According to r2SCAN+rVV10, TaIr2Te2 (Pbam) has an interlayer slip barrier per unit area of 2.12 meV/Å^2 and a sliding energy barrier (higher value if there are two interlayer gaps) of 2.12 meV/Å^2.
According to optB86b-vdW, zirconium triselenide (ZrSe3) (P2_1/m) has an interlayer slip barrier per unit area of 2.02 meV/Å^2 and a sliding energy barrier (higher value if there are two interlayer gaps) of 2.02 meV/Å^2.
According to r2SCAN+rVV10, gallium germanium telluride (GaGeTe) (R-3m) has an interlayer slip barrier per unit area of 1.80 meV/Å^2 and a sliding energy barrier (higher value if there are two interlayer gaps) of 1.80 meV/Å^2.
According to r2SCAN+D4, Ge4SiS6 (Cc) has an interlayer slip barrier per unit area of 6.72 meV/Å^2 and a sliding energy barrier (higher value if there are two interlayer gaps) of 6.72 meV/Å^2.
At the r2SCAN+rVV10 level, NiGaS2Cl (Cc) shows an interlayer slip barrier per unit area of 0.35 meV/Å^2.
According to r2SCAN+D4, Sb3Se4 (C2/m) has an interlayer slip barrier per unit area of 2.15 meV/Å^2 and a sliding energy barrier (higher value if there are two interlayer gaps) of 2.15 meV/Å^2.
According to vdW-DF3-opt2, PbSnSe2 (Cm) has an interlayer slip barrier per unit area of 1.92 meV/Å^2.
At the vdW-DF-cx level, orthorhombic SiAs2 (Pbam) shows an interlayer slip barrier per unit area of 3.42 meV/Å^2 and a sliding energy barrier (higher value if there are two interlayer gaps) of 3.42 meV/Å^2.
According to r2SCAN+D4, HfTaSe4 (C2/m) has an interlayer slip barrier per unit area of 1.93 meV/Å^2 and a sliding energy barrier (higher value if there are two interlayer gaps) of 1.93 meV/Å^2.